- KLiNpSe3 (space group P21/m): r2SCAN+rVV10 atomic volume 28.1 Å³/atom
- Ti₄InPbN₂ (space group P6̄m2, No. 187), ε_biax = -3.6% in the (0001) plane: r2SCAN-L atomic volume 14.4 Å³/atom